Computed values

r2SCAN gives Zn substituting for Cr in Cr2Si2O7 (C2/m) (1 in 6) (remark: not the ground state) an average bond length at the dopant site (6 nearest neighbors) of 2.220 angstrom and an atomic volume change ΔΩ/Ω0 of -0.784 %.